Calculated properties

r2SCAN predicts that PtCu2 (P2_1/m, no. 11) has a volume of the unit cell (Z = 2) of 77.82 Å³.

r2SCAN gives K2B12H3Br9 (R3, no. 146) a unit cell volume (hexagonal axes, Z = 3) of 1756 Å³.

r2SCAN+rVV10 gives Ag2ZnBr4 (I-42m, no. 121) a unit cell volume of 407.5 Å³ and a number of formula units Z of 2.

r2SCAN predicts that Ga2AlP2Sb (Fmmm, no. 69) has a cell volume of 458.4 Å³ and a number of atoms in the cell of 24.

BLYP gives copper diphosphide (CuP2) (P2_1/c, no. 14) a unit-cell volume of 219.2 Å³, a number of formula units Z of 4 and a volume per atom of 18.27 Å³.

LDA gives In2Ga2AlAs5 (Imm2) a unit cell volume (20 atoms) of 484.9 Å³.

PBEsol predicts that V12SnAs3 (Fm-3) has a unit cell volume of 854.3 Å³, a number of formula units Z of 4 and a volume per atom of 13.35 Å³.

LDA gives Ti3TaSi2Ge2 (Pmmm, no. 47) a volume of the unit cell (Z = 1) of 118.6 Å³.